Simulation summary

r²SCAN+rVV10 gives orthorhombic HfSc<sub>3</sub>N<sub>4</sub> in No. 65 a 633 nm reflectivity contrast between light polarizations of 0 points.
DFT-r2SCAN gives orthorhombic In<sub>3</sub>Zn<sub>8</sub>Ba<sub>3</sub> in No. 71 an intraband plasma frequency of 3.53 eV, an rms band velocity at the Fermi level of 4.35 ×10⁵ m/s, a ρλ of 21.2 ×10⁻¹⁶ Ω m², a minimum unscreened plasma frequency of 3.07 eV, a plasma frequency along the direction where it is highest of 3.98 eV and a product of bulk resistivity and mean free path (ρ<sub>0λ</sub>) along the optimal axis of 16.1 ×10⁻¹⁶ Ω m².
r²SCAN with spin–orbit coupling predicts that holes in Ba2AgScO4 in P4/mmm has a Seebeck coefficient (1e+18 cm⁻³ doping, 900 K) of 813 μV/K, a Seebeck coefficient (1e+19 cm⁻³ doping, 900 K) of 615 μV/K, a Seebeck coefficient (1e+20 cm⁻³ doping, 900 K) of 419 μV/K and a Seebeck coefficient (1e+21 cm⁻³ doping, 900 K) of 237 μV/K.
r²SCAN+rVV10 with HSE06 band edges predicts that S on O's site in alpha-V2O5 in Pmmn (site 4e at 0.25 0.1 0.49, in the growth that favours it most) (remark: further charges may be stable) has a formation energy at the VBM for charge state +4 of -3.88 eV, a formation energy at the VBM for charge state +3 of -2.12 eV, a formation energy at the VBM for charge state +1 of 2.58 eV and a formation energy at the VBM for charge state 0 of 4.30 eV.
DFT-r2SCAN gives Dy3CuSiS7 in P6_3 a maximum e<sub>33</sub> over all directions of 1.51 C/m², a maximum longitudinal piezoelectric coefficient d<sub>33</sub>* of 29.7 pC/N, a highest piezoelectric d constant for shear deformation of 33.2 pC/N, a hydrostatic d coefficient magnitude of 6.6 pC/N, a largest longitudinal open-circuit electric field per unit uniaxial stress of 147 mV m/N and a largest squared thickness coupling factor of 13.9 %.
DFT-r2SCAN predicts that the (110) surface of MnFeAl2 in Cmcm (8.1 Å film) has a density of states N(E) averaged over approximately E<sub>F</sub> ± 0.2 eV of 0.646 states/eV per atom, a spin polarization near E<sub>F</sub> of -29.67 % and a largest atomic spin magnetic moment of 3.380 Bohr magnetons.
vdW-DF-C09 predicts that In4TeS3 in P21 (remark: doubtful: it includes the strain energy of another functional's geometry) has a configurational energy (Pm ordering taken as zero) of 2.961 meV atom⁻¹.
r²SCAN+rVV10 gives Ir(111) on ZrSiO4(100) (zircon structure) an interface spacing of 2.00 Å.
r²SCAN+rVV10 predicts that Cu2PbGeCl6 in R-3 has an E<sub>f</sub> of -0.91 eV/atom.
r²SCAN with spin–orbit coupling predicts that orthorhombic Ag<sub>2</sub>Se in No. 19 (remark: The undoped crystal's own electrons and holes change the coefficient by 10 μV/K or more up to 10²⁰ per cm³ at 300 K, up to 10²⁰ at 600 K and up to 10²¹ at 900 K, and the second set's often at heavier doping and lower temperature too. Those values, of which some even have their sign reversed, hang on the overlap, and on giving electrons and holes the same relaxation time. r2SCAN can close a real gap. HSE06 gives these bands no gap) has an intrinsic S<sub>cc</sub>(300 K) of -51 μV/K, an intrinsic S<sub>cc</sub>(600 K) of -62 μV/K and an intrinsic S<sub>cc</sub>(900 K) of -64 μV/K.
DFT-r2SCAN predicts that orthorhombic EuNaAsS<sub>4</sub> in No. 40 has an energy above hull (E<sub>hull</sub>) of 14 meV atom⁻¹, a cohesive energy per atom of 3.69 eV/atom and a calculated density of 3.72 g cm⁻³.
DFT-r2SCAN predicts that hexagonal TiS in No. 194 has a density of states N(E) averaged over approximately E<sub>F</sub> ± 0.2 eV of 0.630 states/eV per atom, a mean magnitude of the group velocity on the Fermi surface of 2.686 10⁵ m/s, an orientationally averaged unscreened plasma frequency of 3.319 eV, an ab-plane unscreened plasma frequency of 3.314 eV, an intraband plasma energy for polarisation parallel to the c axis of 3.328 eV and a directionally averaged resistivity–mean free path product of 14.72 10⁻¹⁶ Ω m².